r2SCAN+rVV10 gives amorphous 67HfO2-27SiO2-6TiO2 (mol%) (remark: a learned potential made the glass; this method failed its lab check; its conductivities tend to be low) a vibrational thermal conductivity at 600 K in the Allen–Feldman model of 0.824 W/m-K. r2SCAN+rVV10 predicts that amorphous Zr53Hf40La7 oxynitride with 50% N (remark: a learned potential made the glass; this method failed its lab check; its conductivities tend to be low) has a vibrational thermal conductivity at 100 K in the Allen–Feldman model of 0.426 W/m-K, a vibrational thermal conductivity at 150 K in the Allen–Feldman model of 0.589 W/m-K, a vibrational thermal conductivity at 200 K in the Allen–Feldman model of 0.710 W/m-K, a vibrational thermal conductivity at 250 K in the Allen–Feldman model of 0.797 W/m-K, a vibrational thermal conductivity at 400 K in the Allen–Feldman model of 0.935 W/m-K and a vibrational thermal conductivity at 500 K in the Allen–Feldman model of 0.977 W/m-K. r2SCAN+rVV10 predicts that amorphous 40.3In2O3-28.8ZnO-27.3MgO-3.6Ga2O3 (mol%) (remark: a learned potential made the glass; this method failed its lab check; its conductivities tend to be low) has a vibrational thermal conductivity at 100 K in the Allen–Feldman model of 0.430 W/m-K, a vibrational thermal conductivity at 150 K in the Allen–Feldman model of 0.573 W/m-K, a vibrational thermal conductivity at 200 K in the Allen–Feldman model of 0.672 W/m-K, a vibrational thermal conductivity at 250 K in the Allen–Feldman model of 0.741 W/m-K, a vibrational thermal conductivity at 400 K in the Allen–Feldman model of 0.843 W/m-K and a vibrational thermal conductivity at 500 K in the Allen–Feldman model of 0.873 W/m-K. r2SCAN+rVV10 gives a-N39H31Si30 (2.412 g/cc) (remark: a learned potential made the glass; this method failed its lab check; its conductivities tend to be low) a vibrational thermal conductivity at 100 K in the Allen–Feldman model of 0.374 W/m-K, a vibrational thermal conductivity at 150 K in the Allen–Feldman model of 0.570 W/m-K, a vibrational thermal conductivity at 200 K in the Allen–Feldman model of 0.718 W/m-K, a vibrational thermal conductivity at 250 K in the Allen–Feldman model of 0.831 W/m-K, a vibrational thermal conductivity at 400 K in the Allen–Feldman model of 1.04 W/m-K and a vibrational thermal conductivity at 500 K in the Allen–Feldman model of 1.11 W/m-K. r2SCAN+rVV10 gives amorphous Si51P26Y23 oxide (remark: a learned potential made the glass; this method failed its lab check; its conductivities tend to be low) a vibrational thermal conductivity at 100 K in the Allen–Feldman model of 0.378 W/m-K, a vibrational thermal conductivity at 150 K in the Allen–Feldman model of 0.502 W/m-K, a vibrational thermal conductivity at 200 K in the Allen–Feldman model of 0.585 W/m-K, a vibrational thermal conductivity at 250 K in the Allen–Feldman model of 0.644 W/m-K, a vibrational thermal conductivity at 400 K in the Allen–Feldman model of 0.753 W/m-K and a vibrational thermal conductivity at 500 K in the Allen–Feldman model of 0.794 W/m-K. r2SCAN+rVV10 predicts that amorphous 56SiO2-27.5TiO2-9.9La2O3-6.6ZrO2 (mol%) (remark: a learned potential made the glass; this method failed its lab check; its conductivities tend to be low) has a vibrational thermal conductivity at 100 K in the Allen–Feldman model of 0.387 W/m-K, a vibrational thermal conductivity at 150 K in the Allen–Feldman model of 0.534 W/m-K, a vibrational thermal conductivity at 200 K in the Allen–Feldman model of 0.638 W/m-K, a vibrational thermal conductivity at 250 K in the Allen–Feldman model of 0.713 W/m-K, a vibrational thermal conductivity at 400 K in the Allen–Feldman model of 0.844 W/m-K and a vibrational thermal conductivity at 500 K in the Allen–Feldman model of 0.890 W/m-K. r2SCAN+rVV10 gives amorphous As9S85Se6 (remark: a learned potential made the glass; this method failed its lab check; its conductivities tend to be low) a vibrational thermal conductivity at 600 K in the Allen–Feldman model of 0.158 W/m-K. r2SCAN+rVV10 predicts that a-Sb24S28Te26Se22 (remark: a learned potential made the glass; this method failed its lab check; its conductivities tend to be low) has a vibrational thermal conductivity at 100 K in the Allen–Feldman model of 0.142 W/m-K, a vibrational thermal conductivity at 150 K in the Allen–Feldman model of 0.150 W/m-K, a vibrational thermal conductivity at 200 K in the Allen–Feldman model of 0.154 W/m-K, a vibrational thermal conductivity at 250 K in the Allen–Feldman model of 0.155 W/m-K, a vibrational thermal conductivity at 400 K in the Allen–Feldman model of 0.158 W/m-K and a vibrational thermal conductivity at 500 K in the Allen–Feldman model of 0.158 W/m-K.